Calculated properties

r2SCAN+rVV10 predicts that Mg₃(PO₄)₂·8H₂O (space group C2/m) has an elastic constant (C11) of 114 GPa, an elastic constant (C12) of 17.0 GPa, an elastic constant (C13) of 55.3 GPa, an elastic constant (C22) of 65.7 GPa, an elastic constant (C23) of 23.7 GPa and an elastic constant (C33) of 139 GPa.
DFT-r2SCAN predicts that calcium cobalt carbide (Ca₄Co₃C₅) (space group P1̄) has an elastic constant (C44) of 78.0 GPa, an elastic constant (C55) of 38.0 GPa, an elastic constant (C66) of 17.1 GPa, an elastic constant (C14) of 0.8 GPa, an elastic constant (C15) of -1.3 GPa and an elastic constant (C16) of -0.1 GPa.
r2SCAN+rVV10 gives SbSe₄Ta (space group C2/m) an elastic constant (C44) of 44.4 GPa, an elastic constant (C55) of 28.5 GPa, an elastic constant (C66) of 15.5 GPa, an elastic constant (C15) of -12.3 GPa, an elastic constant (C25) of -2.3 GPa and an elastic constant (C35) of -30.0 GPa.
DFT-r2SCAN gives strontium indium silicide (Sr₂InSi₂) (space group Cmmm) an elastic constant (C44) of 30.9 GPa, an elastic constant (C55) of 44.2 GPa and an elastic constant (C66) of 30.1 GPa.
DFT-r2SCAN gives SrMnTa2N4 (space group Cmcm) an elastic constant (C44) of 114 GPa, an elastic constant (C55) of 115 GPa and an elastic constant (C66) of 148 GPa.
DFT-r2SCAN gives indium fluoride (InF₂) (space group C2/m) an elastic constant (C44) of 37.2 GPa, an elastic constant (C55) of 15.5 GPa, an elastic constant (C66) of 16.3 GPa, an elastic constant (C15) of -11.3 GPa, an elastic constant (C25) of -6.7 GPa and an elastic constant (C35) of -2.5 GPa.
DFT-r2SCAN gives Ruddlesden–Popper La₂Li₂O₁₀Ti₃ an elastic constant (C11) of 306 GPa, an elastic constant (C12) of 92.8 GPa, an elastic constant (C13) of 94.5 GPa, an elastic constant (C33) of 123 GPa, an elastic constant (C44) of 88.2 GPa and an elastic constant (C66) of 107 GPa.
DFT-r2SCAN predicts that palladium indium phosphide (Pd₈InP₂) (space group C2/m) has an elastic constant (C11) of 237 GPa, an elastic constant (C12) of 119 GPa, an elastic constant (C13) of 133 GPa, an elastic constant (C22) of 257 GPa, an elastic constant (C23) of 134 GPa and an elastic constant (C33) of 219 GPa.
DFT-r2SCAN gives tantalum vanadium boride (Ta₂VB₆) (space group P6/mmm) an elastic constant (C11) of 651 GPa, an elastic constant (C12) of 123 GPa, an elastic constant (C13) of 168 GPa, an elastic constant (C33) of 396 GPa and an elastic constant (C44) of 228 GPa.
r2SCAN+rVV10 gives AsBaF (space group Cmcm) an elastic constant (C44) of 28.9 GPa, an elastic constant (C55) of 25.6 GPa and an elastic constant (C66) of 36.7 GPa.
DFT-r2SCAN gives CSi₂V₂Y₂ (space group C2/m) an elastic constant (C11) of 234 GPa, an elastic constant (C12) of 84.3 GPa, an elastic constant (C13) of 55.2 GPa, an elastic constant (C22) of 182 GPa, an elastic constant (C23) of 83.7 GPa and an elastic constant (C33) of 234 GPa.
DFT-r2SCAN predicts that CuDy₂O₁₄S₂Te₂ (space group P1̄) has an elastic constant (C24) of -0.9 GPa, an elastic constant (C25) of -5.9 GPa, an elastic constant (C26) of -1.9 GPa, an elastic constant (C34) of -0.3 GPa, an elastic constant (C35) of -3.6 GPa and an elastic constant (C36) of 12.7 GPa.
DFT-r2SCAN predicts that orthorhombic manganese monophosphide (space group Pnma) has an elastic constant (C11) of 286 GPa, an elastic constant (C12) of 41.2 GPa, an elastic constant (C13) of 41.7 GPa, an elastic constant (C22) of 185 GPa, an elastic constant (C23) of 39.8 GPa and an elastic constant (C33) of 252 GPa.
DFT-r2SCAN gives the La-Co-Ga compound LaCoGa (space group P2₁/c) an elastic constant (C44) of 28.3 GPa, an elastic constant (C55) of 41.3 GPa, an elastic constant (C66) of 34.7 GPa, an elastic constant (C15) of 4.9 GPa, an elastic constant (C25) of -7.2 GPa and an elastic constant (C35) of 0.6 GPa.
DFT-r2SCAN gives YMgCo2Ni2 (space group Imm2) an elastic constant (C44) of 62.8 GPa, an elastic constant (C55) of 55.8 GPa and an elastic constant (C66) of 37.3 GPa.
r2SCAN+U gives copper gallium vanadium oxide (Cu₃GaV₄O₁₄) (space group P1) an elastic constant (C44) of 43.4 GPa, an elastic constant (C55) of 44.0 GPa, an elastic constant (C66) of 32.9 GPa, an elastic constant (C14) of -3.0 GPa, an elastic constant (C15) of -7.1 GPa and an elastic constant (C16) of -28.7 GPa.